HSE12 predicts that YTa3O9 in Pnma has a calculated energy gap of 4.69 eV.
r2SCAN+rVV10 gives the tungsten (110) [Im3̄m]/tin selenide (100) [Pnma] interface (remark: this method failed a lab check: work of separation) a work of separation W_sep of 2.17 J/m2.
DFT-LDA predicts that V₂CP₂ in C2/m, no. 12 has a volume per atom of 11.1 Å³ per atom.
HISS predicts that TiVC in R-3m has a volume per atom of 11.6 Å³ per atom.
r2SCAN+rVV10 predicts that intermetallic BaSrPdGa in R3m, no. 160 has an absorption cross section per unit volume of a small sphere in water from 400 to 700 nm of 46 μm²/μm³ and an absorption cross section per unit volume of a small sphere in water from 700 to 1350 nm of 7.2 μm²/μm³.
r2SCAN meta-GGA gives CaAu₁₁Ge (calcium gold germanide) in C2/m, no. 12 an absorptive part ε2 of the interband dielectric function averaged from 800 to 2500 nm of 47.
r2SCAN meta-GGA gives Li₂LuScCO₂ in P2₁/m, no. 11 a net magnetization of 0.00 Bohr magnetons per atom.
r2SCAN meta-GGA predicts that intermetallic RhPtAu₂ in P4mm, no. 99 has a DOS at EF with SOC of 0.65 per eV per atom.
r2SCAN shifted to the HSE06 gap predicts that K₄ZnSi₂O₇ in P1̄, no. 2 has a long-wavelength refractive index of 1.56, an ε_inf of 2.43, a 589 nm refractive index of 1.57, an optical birefringence (λ → ∞) of 0.039, an optical anisotropy Δn (589 nm) of 0.042 and an Abbe value of 55.
r2SCAN+rVV10 with HSE06 band edges predicts that monolayer WSe2 on Pt(111) (remark: this method failed a lab check: a barrier's change between two contacts, against spectra) has a ΦBn of 1.19 eV and a ΦBp of 0.56 eV.
r2SCAN meta-GGA gives Ni5PdGa2 in Pbam a net magnetization of 0.23 Bohr magnetons per atom.
r2SCAN+rVV10 gives non-crystalline Hf₀.₆₁Ta₀.₃₉O₂.₁₉₅ (remark: a learned potential made the glass) a high-frequency dielectric constant of 4.37 and an εs of 18.8.
r2SCAN meta-GGA predicts that Pb₂RhF₇ (lead rhodium fluoride) in P2₁/c, no. 14 has an electron band mass of 2.90 m₀.
r2SCAN meta-GGA predicts that a random alloy of Ta₀.₇₃₃V₀.₂₆₇Ru in P4/mmm, no. 123 has an E_form of -0.38 eV atom⁻¹.
MACE-MPA-0 (machine-learned potential) gives La₆LuScO₂ (lanthanum lutetium scandium oxide) in Fm3̄m, no. 225 (under biaxial strain of -0.5% in the (001) plane) a lowest zone-centre optic mode frequency (negative when imaginary) of -28.12 cm-1.
r2SCAN meta-GGA gives intermetallic Ca₁₂Ag₆Al in Im3̄, no. 204 an interband ε2 at 0.5 eV of 111, an interband ε2 at 0.75 eV of 61, an interband ε2 at 1 eV of 27, an interband ε2 at 1.25 eV of 16, an interband ε2 at 1.5 eV of 16 and an interband ε2 at 2 eV of 9.6.